Calculated properties

compound & space group & system & theory & remark & result \\
\hline
monoclinic Bi$_2$Te$_2$O$_5$(TeO$_3$)$_2$ & No. 14 & N$_\text{O}$, site 4e at 0.37 0.52 0.04 & r2SCAN with HSE06 band edges & - & full width at half maximum of the emission band at 300 K for electron capture at charge 0 0.63 eV \\
rhombohedral ordered Mg$_{0.5}$Hg$_{0.5}$O & No. 166 & Hg$_\text{Mg}$ & r2SCAN with HSE06 band edges & - & full width at half maximum of the emission band at 300 K for electron capture at charge +1 0.38 eV \\
monoclinic SbO$_2$F & No. 9 & C$_\text{O}$, site 4a at 0.24 0.38 0.26 & r2SCAN with HSE06 band edges & further charges may be stable & emission FWHM at 300 K for hole capture in charge state +2 0.62 eV \\
orpiment (As2S3) & P21/c & As on S's site, site 4e at 0.06 0.71 0.12 & r2SCAN+rVV10 with HSE06 band edges & further charges may be stable & emission FWHM at 300 K for hole capture in charge state -1 0.27 eV \\
tetragonal Sr$_2$HfO$_4$ & No. 142 & Va$_\text{O}$, site 16d at 0 0.25 0.29 & r2SCAN with HSE06 band edges & further charges may be stable; The perfect crystal gains by a distortion that a defect or a carrier set off in another calculation, so it is probably unstable at 0 K, and these numbers are for the undistorted form & emission FWHM at 300 K for hole capture in charge state +1 0.59 eV \\
cubic Y$_2$ZnSe$_4$ & No. 227 & Se$_\text{Zn}$ & r2SCAN+rVV10 with HSE06 band edges & further charges may be stable & full width at half maximum of the emission band at 300 K for electron capture at charge +1 0.35 eV \\
monoclinic Lu$_2$WO$_6$ & No. 13 & Lu$_\text{i}$ & r2SCAN with HSE06 band edges & - & emission FWHM at 300 K for hole capture in charge state +2 0.63 eV \\
orthorhombic YBO$_2$Se & No. 36 & Va$_\text{Se}$ & r2SCAN with HSE06 band edges & further charges may be stable & full width at half maximum of the emission band at 300 K for electron capture at charge +2 0.45 eV \\
monoclinic Ba$_2$BiTaO$_6$ & - & F$_\text{O}$, site 8j at 0.03 0.27 0.31 & r2SCAN with HSE06 band edges & The perfect crystal gains by a distortion that a defect or a carrier set off in another calculation, so it is probably unstable at 0 K, and these numbers are for the undistorted form & emission FWHM at 300 K for hole capture in charge state 0 0.71 eV \\
MoO3 & P63/m & Cl on O's site, site 6h at 0.01 0.28 0.25 & r2SCAN with HSE06 band edges & further charges may be stable & emission FWHM at 300 K for hole capture in charge state 0 0.56 eV \\
tetragonal Nb$_2$Ir$_2$GaSb & No. 122 & Va$_\text{Nb}$ & r2SCAN with HSE06 band edges & - & emission FWHM at 300 K for hole capture in charge state 0 0.21 eV \\
cubic ScF$_3$ & - & F$_\text{i}$ & r2SCAN with HSE06 band edges & - & full width at half maximum of the emission band at 300 K for electron capture at charge 0 1.11 eV \\